When Al5P4Bi [I-4] is calculated with GFN1-xTB (tight binding), the volume of the conventional unit cell (Z = 2) is 479.4 Å³.

We ran PET-OMat-S (machine-learned potential) on ordered In0.8Al0.2N [Cm] and found that its cell volume V is 296.8 Å³, its number of atoms in the cell is 20 and its volume per atom is 14.84 Å³.

When Mo2Au [I4/mmm] is calculated with GGA-PBEsol, the conventional cell volume (Z = 2) is 94.34 Å³ and the volume per atom is 15.72 Å³.

When In6N5P [P3m1] is calculated with GGA-PBEsol, the unit cell volume is 202.6 Å³, the number of formula units Z is 1 and the volume per atom is 16.88 Å³.

We ran r2SCAN+U on CaMnZr2O6 [R3] and found that its unit cell volume (hexagonal axes) is 388.8 Å³ and its number of formula units Z is 3.

When HgAl4As4Se [R3m] is calculated with GGA-PBEsol, the volume of the conventional unit cell (hexagonal axes, 30 atoms) is 714.1 Å³ and the volume per atom is 23.80 Å³.

We ran rev-vdW-DF2 on Ti2InN MAX phase and found that its unit cell volume (8 atoms) is 114.3 Å³.

When PtBe2 [I4/mmm] is calculated with GGA-PBE, the volume of the conventional unit cell is 63.30 Å³, the number of atoms in the cell is 6 and the volume per atom is 10.55 Å³.

When CaPb2Te3 [Immm] is calculated with PET-OMat-S (machine-learned potential), the cell volume (Z = 2) is 416.3 Å³ and the volume per atom is 34.69 Å³.

We ran PBEsol+U on LaYCu2O4 [P2/m] and found that its unit cell volume (Z = 1) is 131.9 Å³.

We ran HSEsol on InB4P5 [R3m] and found that its volume of the conventional unit cell (hexagonal axes, Z = 3) is 407.6 Å³.

We ran r²SCAN on ordered Ga0.5Al1.5O3 [R3] and found that its conventional cell volume (hexagonal axes, 30 atoms) is 263.2 Å³.

When ScPbIO6 [P312] is calculated with WC, the unit-cell volume (Z = 1) is 133.1 Å³.

We ran GGA-PBE on AcIr2B2 [P6_222] and found that its unit cell volume is 241.2 Å³, its number of formula units Z is 3 and its volume per atom is 16.08 Å³.

When InGaPSb [Pmm2] is calculated with DFT-LDA, the unit cell volume is 104.9 Å³ and the number of formula units Z is 1.

When W2CoNi [Pmmm] is calculated with GGA-PBEsol, the unit cell volume is 51.37 Å³ and the number of atoms in the cell is 4.

When SiClF3 (chlorotrifluorosilane) [P2_1] is calculated with r2SCAN+rVV10, the unit-cell volume (10 atoms) is 171.8 Å³ and the volume per atom is 17.18 Å³.

When KCu4S3 [P4/mmm] is calculated with GGA-PBEsol, the volume of the unit cell (Z = 1) is 133.6 Å³.

When Ca2PdP3 [Fmmm] is calculated with r²SCAN, the unit cell volume is 954.7 Å³, the number of atoms in the cell is 48 and the volume per atom is 19.89 Å³.

When BaHfAs2O8 [P-3m1] is calculated with r²SCAN, the unit cell volume (Z = 1) is 194.2 Å³.

When InScO3 [C2/m] is calculated with DFT-LDA, the cell volume is 245.9 Å³, the number of formula units Z is 4 and the volume per atom is 12.29 Å³.

We ran r2SCAN+rVV10 on CsTlBr4 (cesium tetrabromothallate(III)) [P2_12_12_1] and found that its volume of the unit cell (Z = 4) is 882.0 Å³.

We ran GGA-PBEsol on Ba2OS [R-3m] and found that its unit-cell volume (hexagonal axes) is 307.4 Å³ and its number of atoms in the cell is 12.

We ran r²SCAN on InAl3N4 [Cm] and found that its cell volume V is 185.6 Å³ and its number of formula units Z is 2.